HISS run on Al7In6 (No. 166) (remark: doubtful) finished: N(E) within ~0.4 eV of EF = 0.333 states/eV per atom
r2SCAN+SOC run on AgCrF6 (P-1) finished: net spin magnetization = 0.12 T
DFT (r2SCAN) run on Pd6ScY5 (No. 71) finished: optical reflectivity R at 450 nm = 35 %, optical reflectivity R at 550 nm = 48 %, optical reflectivity R at 633 nm = 61 %, optical reflectivity R at 650 nm = 62 %
r2SCAN+U run on Fe2O5V (No. 91) finished: magnetic moment per atom = 0.00 μ_B/atom